Simulation summary

ZrHfSrBaO6 (space group F-43m) by r2SCAN+rVV10 -> shear modulus of elasticity 103 GPa, modulus of elasticity in tension 258 GPa